Q: What does r2SCAN with HSE06 band edges give for a film of TaRh3 on BeTe(001) (remark: this method failed its lab check)?
A: The n-type Schottky barrier is 2.08 eV and the p-type Schottky barrier is 0.32 eV.

Task: estimate the r2SCAN with HSE06 band edges result for a film of IrGe on In2AsP(110) (remark: this method failed a lab check: a barrier's change between two contacts on one III–V crystal; this method failed a lab check: a barrier's change between two nitrides or other such compounds on Si or Ge).
Answer: n-type Schottky barrier -0.0344 eV and p-type Schottky barrier 0.785 eV

Q: What does r2SCAN with HSE06 band edges give for a film of Hf2Au on ZnSe(110) (remark: this method failed its lab check)?
A: The n-type Schottky barrier is 0.40 eV and the p-type Schottky barrier is 1.89 eV.

Task: estimate the r2SCAN+rVV10 with HSE06 band edges result for Fd-3m LaRh2(110) on Pnma CaTiO3(100) (remark: this method failed a lab check: a barrier's change between two metals on one substrate).
Answer: n-type Schottky barrier 0.20 eV and p-type Schottky barrier 3.72 eV

Task: estimate the r2SCAN+rVV10 with HSE06 band edges result for a B2 TbMg(100)/cubic MnS(100) stack (remark: this method failed a lab check: a barrier's change between two metals on one substrate; 4f levels left out).
Answer: n-type Schottky barrier 1.04 eV and p-type Schottky barrier 1.78 eV

Q: What does r2SCAN+rVV10 with HSE06 band edges give for a hexagonal Hf3Al3C5(0001)/zinc-blende ZnTe(110) stack (remark: this method failed a lab check: a barrier's change between two metals on one substrate)?
A: The n-type Schottky barrier is 1.22 eV and the p-type Schottky barrier is 0.814 eV.

Q: What does r2SCAN with HSE06 band edges give for a film of Yb3Ge5 on InAs(110) (remark: this method failed a lab check: a barrier's change between two contacts on one III–V crystal; this method failed a lab check: a barrier's change between two nitrides or other such compounds on Si or Ge)?
A: The n-type Schottky barrier is -0.559 eV and the p-type Schottky barrier is 0.808 eV.

Task: estimate the r2SCAN+rVV10 with HSE06 band edges result for a cubic V3Sb(110)/cubic CdSe(110) stack (remark: this method failed a lab check: a barrier's change between two metals on one substrate).
Answer: n-type Schottky barrier -0.24 eV and p-type Schottky barrier 1.63 eV